Ba2 O6 Sb1 Ta1 (space group R3) by HSE06 => volume of the conventional unit cell (hexagonal axes) 493.5 Å³, number of formula units Z 3, volume per atom 16.45 Å³
Ba1 K2 Mn1 O8 V2 (space group P-3m1) by MACE-MPA-0 (machine-learned potential) => volume of the conventional unit cell 218.6 Å³, number of atoms in the cell 14
Mo1 Ni2 Ru1 (space group I4/mmm) by rev-vdW-DF2 => volume of the conventional unit cell 100.2 Å³, number of formula units Z 2
Ta5 Zr1 (space group P2/m) by PBEsol => volume of the conventional unit cell 109.7 Å³, number of atoms in the cell 6
Ba2 F11 Ga2 K1 (space group I4/mmm) by r2SCAN => volume of the conventional unit cell (32 atoms) 523.5 Å³
AlGa3CO4 (space group Cc) by SevenNet-0+D3(BJ) (machine-learned potential) => volume of the conventional unit cell (Z = 4) 487.9 Å³
Ni2 Si2 Ti1 (space group I4/mmm) by BLYP => volume of the conventional unit cell (Z = 2) 136.5 Å³
Ca1 H1 I1 (space group P4/nmm) by r2SCAN => volume of the conventional unit cell (6 atoms) 147.1 Å³
Co3 Pd1 Si8 (space group Pmmm) by PBEsol => volume of the conventional unit cell (Z = 1) 158.3 Å³
Cd1 S3 Sn2 (space group I4/mmm) by SCAN+rVV10 => volume of the conventional unit cell (12 atoms) 280.8 Å³
Hf2 Se10 Zr3 (space group C2/m) by r²SCAN+D3(BJ)-ATM => volume of the conventional unit cell 769.6 Å³, number of formula units Z 2
Ga1 Mo3 Si5 (space group I4mm) by r2SCAN => volume of the conventional unit cell 246.1 Å³, number of formula units Z 2, volume per atom 13.67 Å³
H3 I1 O1 (space group R3m) by LDA (remark: doubtful: it relaxed to a cell whose proportions differ from the given one's by over 8%) => volume of the conventional unit cell (hexagonal axes, 15 atoms) 221.2 Å³
VMo2Cr (space group P4/nmm) by r2SCAN => volume of the conventional unit cell 116.1 Å³, number of atoms in the cell 8
Hf1 N1 Sc1 (space group P3m1) by r2SCAN => volume of the conventional unit cell 47.30 Å³, number of formula units Z 1
Nb3 Te8 V1 (space group R-3m) by rVV10 (remark: not the ground state) => volume of the conventional unit cell (hexagonal axes, 36 atoms) 1017 Å³